Task: estimate the r2SCAN+rVV10 result for Mg3CrGa12As16 (space group I-43m, No. 217).
Answer: conventional cell volume (Z = 2) 1483 Å³

Task: estimate the r2SCAN result for ordered Mg0.8Zn0.2Se0.2Te0.8 (space group I-4m2, No. 119).
Answer: conventional cell volume (20 atoms) 621.2 Å³

Task: estimate the MACE-MPA-0 (machine-learned potential) result for B2 TiZn.
Answer: conventional cell volume 30.93 Å³, number of atoms in the cell 2 and volume per atom 15.46 Å³

Q: What does r2SCAN give for Ti2Pt2GaSb (space group I-42d, No. 122)?
A: The conventional cell volume is 450.2 Å³, the number of formula units Z is 4 and the volume per atom is 18.76 Å³.

Task: estimate the r2SCAN result for Ni2PtGe (space group Cmcm, No. 63).
Answer: conventional cell volume (16 atoms) 205.9 Å³ and volume per atom 12.87 Å³

Task: estimate the r2SCAN result for Sr6Si2O (space group P2_1/c, No. 14).
Answer: conventional cell volume (Z = 2) 567.2 Å³

Task: estimate the PET-OMat-S (machine-learned potential) result for Zr2NiGa3 (space group R-3m, No. 166).
Answer: conventional cell volume (hexagonal axes) 295.8 Å³, number of atoms in the cell 18 and volume per atom 16.43 Å³

Task: estimate the SevenNet-l3i5+D3(BJ) (machine-learned potential) result for Sc2InGa2N5 (space group P-1).
Answer: conventional cell volume 219.9 Å³ and number of formula units Z 2

Task: estimate the r2SCAN result for Lu3Y2Pt2Pb (space group I-42m, No. 121).
Answer: conventional cell volume 803.5 Å³ and number of formula units Z 4

Q: What does HSE06 give for SrCaPd2Ga2 (space group P-3m1)?
A: The conventional cell volume is 137.5 Å³ and the number of formula units Z is 1.

Q: What does r2SCAN give for Ti(HF2)F2 (space group C2/m, No. 12)?
A: The conventional cell volume (12 atoms) is 159.4 Å³.

Q: What does PBE give for TbB3O6 (space group P2_1, No. 4)?
A: The conventional cell volume is 173.6 Å³ and the number of atoms in the cell is 20.

Q: What does r2SCAN give for PbPtO3 (space group Fd-3m, No. 227)?
A: The conventional cell volume is 1102 Å³ and the number of formula units Z is 16.

Q: What does PBE give for ordered Ti0.5Zr0.5N (space group P-6m2, No. 187)?
A: The conventional cell volume is 43.50 Å³ and the number of atoms in the cell is 4.

Task: estimate the r2SCAN result for Mo6Co5Si7 (space group Ama2).
Answer: conventional cell volume 871.9 Å³ and number of formula units Z 4

Q: What does r2SCAN+rVV10 give for MgP4O6Cl10 (space group P-1)?
A: The conventional cell volume (42 atoms) is 933.2 Å³.

Task: estimate the r2SCAN result for Na2Mn2Cl3F3 (space group R32, No. 155).
Answer: conventional cell volume (hexagonal axes) 534.3 Å³ and number of formula units Z 3

Task: estimate the r2SCAN+rVV10 result for NdPdBi (space group F-43m, No. 216).
Answer: conventional cell volume (12 atoms) 312.4 Å³

Q: What does r2SCAN give for MnNi2Pt (space group I4/mmm, No. 139)?
A: The conventional cell volume is 100.8 Å³ and the number of formula units Z is 2.

Q: What does PBEsol give for Hf5Hg (space group P4/mmm, No. 123)?
A: The conventional cell volume is 127.1 Å³ and the number of formula units Z is 1.

Task: estimate the PBEsol result for SrCaAs2P4 (space group P1, No. 1).
Answer: conventional cell volume 174.9 Å³ and number of formula units Z 1

Q: What does PBE give for Al2SiO5 (space group C2/c, No. 15)?
A: The conventional cell volume is 278.4 Å³ and the number of atoms in the cell is 32.

Task: estimate the r2SCAN result for VTiCN (space group R3m, No. 160).
Answer: conventional cell volume (hexagonal axes) 111.5 Å³, number of atoms in the cell 12 and volume per atom 9.288 Å³

Task: estimate the SevenNet-0 (machine-learned potential) result for InAl2NAs2 (space group Cm, No. 8) (remark: doubtful: it relaxed to a cell whose proportions differ from the given one's by over 8%).
Answer: conventional cell volume 234.2 Å³ and number of atoms in the cell 12

Task: estimate the PBEsol result for Hf4S5TeSe2 (space group Cm).
Answer: conventional cell volume 572.1 Å³ and number of formula units Z 2

Task: estimate the Stillinger-Weber (force field) result for Zn3SeTe2 (space group C222, No. 21).
Answer: conventional cell volume (24 atoms) 635.1 Å³

Q: What does r2SCAN+rVV10 give for Ca3MgPt2 (space group P2_1/m, No. 11)?
A: The conventional cell volume (12 atoms) is 281.0 Å³.

Task: estimate the PBE result for L21 Co2FeIn.
Answer: conventional cell volume 213.3 Å³, number of formula units Z 4 and volume per atom 13.33 Å³

Task: estimate the r2SCAN result for LuCoGa (space group P-62m).
Answer: conventional cell volume 149.1 Å³, number of formula units Z 3 and volume per atom 16.57 Å³

Task: estimate the r2SCAN result for ordered CdS0.25Se0.5Te0.25 (space group Amm2, No. 38).
Answer: conventional cell volume 472.1 Å³ and number of atoms in the cell 16

Task: estimate the PBEsol result for Sc4PdPt3 (space group R-3m).
Answer: conventional cell volume (hexagonal axes, 24 atoms) 416.5 Å³ and volume per atom 17.35 Å³

Task: estimate the rMS-RPBEl result for TlAlPo2 (space group I4/mcm, No. 140).
Answer: conventional cell volume 539.4 Å³ and number of atoms in the cell 16